{"compound": "HfSb", "space_group": "P213", "method": "PBEsol", "K0 [GPa]": 121}